Q: What does derived from HSE06, and from the study of doping limits (r2SCAN+rVV10, against HSE06's band edges) give for stannite Cu2CdSiTe4 (I-42m, No. 121)?
A: The doping-limit window width is 0.62 eV.